rhombohedral sodium palladium rhodium sulfide (Na$_3$PdRh$_3$S$_8$) [R$\bar{3}$m, rhombohedral] by r2SCAN meta-GGA → energy separation ΔE to the next valence band 0.07 eV
monoclinic palladous bromide (PdBr$_2$) [C2/c, monoclinic] by r²SCAN+rVV10 → energy separation ΔE to the next valence band 0.21 eV